DFT results

Compound & Symmetry & Method & E above hull [meV atom⁻¹] & Cohesive energy [eV/atom] & N(EF) [per eV per atom] & Band-structure Sommerfeld coefficient γ_band [mJ/(mol K²)] & D_calc [g cm⁻³] & Formation energy with SOC [eV/atom] \\
\hline
NiPt5Te12 & C2/m & r2SCAN+rVV10 & 15 & 4.02 & 0.31 & 13.0 & 9.17 & -0.361 \\
Cr4Pt15Cu & P4/mmm & r2SCAN & 2 & 5.45 & 1.19 & 56.0 & 17.96 & -0.281 \\